compound, symmetry, functional, remark, result
HfSnS3Se, P3m1, PBE+D3(BJ), -, volume of the unit cell (6 atoms) 137.2 Å³; volume per atom 22.87 Å³
Ni5Pt3Si4, "I-42m, No. 121", optB88-vdW, -, volume of the unit cell (24 atoms) 332.4 Å³
PbGaF7, P3121, r²SCAN, -, volume of the unit cell (Z = 6) 834.3 Å³
Sc3GaO6, "R3, No. 146", SevenNet-l3i5 (machine-learned potential), -, volume of the unit cell (hexagonal axes) 344.1 Å³; number of atoms in the cell 30
BaCuTe2, "I-4m2, No. 119", WC, -, volume of the unit cell (8 atoms) 233.6 Å³
anticotunnite lithium sulphide, -, PBEsol+D3, -, volume of the unit cell (12 atoms) 163.9 Å³; volume per atom 13.66 Å³
TiW4Si10, "I4/mmm, No. 139", r²SCAN, -, volume of the unit cell (Z = 2) 405.3 Å³; volume per atom 13.51 Å³
LaMo4B4, "P42/n, No. 86", r²SCAN, -, volume of the unit cell (Z = 2) 249.1 Å³
MnCoPtNi, "Pmmm, No. 47", GGA-PBEsol, -, volume of the unit cell 47.69 Å³; number of atoms in the cell 4; volume per atom 11.92 Å³
beryllium fluoride, "P-1, No. 2", r2SCAN+rVV10, -, volume of the unit cell (Z = 12) 495.7 Å³; volume per atom 13.77 Å³
Ca3ScPS3, "P4/mmm, No. 123", r²SCAN, -, volume of the unit cell 175.2 Å³; number of formula units Z 1
Cr2CN, "P4/mmm, No. 123", GGA-PBE, not the ground state, volume of the unit cell (Z = 1) 34.64 Å³
joséite-B (Bi4Te2S), -, GFN1-xTB (tight binding), doubtful: it relaxed to a cell whose proportions differ from the given one's by over 8%, volume of the unit cell (hexagonal axes) 607.6 Å³; number of formula units Z 3; volume per atom 28.93 Å³
MnInO3, P63cm, r²SCAN, -, volume of the unit cell (30 atoms) 344.7 Å³
In3AsO4, P63, GGA-PBEsol, -, volume of the unit cell 301.8 Å³; number of formula units Z 2
Sr2Au2Ge3, "Cmcm, No. 63", r²SCAN, -, volume of the unit cell 644.3 Å³; number of formula units Z 4
Bi2Sb, "R-3m, No. 166", rev-vdW-DF2, -, volume of the unit cell (hexagonal axes) 641.7 Å³; number of formula units Z 6
SrOs2O6, "P-31m, No. 162", MACE-MPA-0+D3(BJ) (machine-learned potential), -, volume of the unit cell 128.6 Å³; number of atoms in the cell 9
ScHfW4, "F-43m, No. 216", GGA-PBEsol, -, volume of the unit cell 429.5 Å³; number of formula units Z 4
FrLiMgTeSe, C2221, r²SCAN, -, volume of the unit cell 641.9 Å³; number of atoms in the cell 20; volume per atom 32.10 Å³
Ti2Si, "Pnma, No. 62", GGA-PBE, -, volume of the unit cell 190.3 Å³; number of atoms in the cell 12
In2PSb, "I-42d, No. 122", PET-OMat-S (machine-learned potential), -, volume of the unit cell 497.1 Å³; number of formula units Z 4
AgBaAs, P-6m2, PET-OMAD-S (machine-learned potential), -, volume of the unit cell (Z = 1) 81.25 Å³
RbLi3Ga4H4, "Pm, No. 6", PET-OMAD-S (machine-learned potential), -, volume of the unit cell 221.7 Å³; number of atoms in the cell 12